Computed values

r2SCAN predicts that Li3NbO4 (space group I4/mmm, No. 139) (biaxially strained by +0.75% in the (110) plane) has an out-of-plane strain normal to (110) of -0.340 %.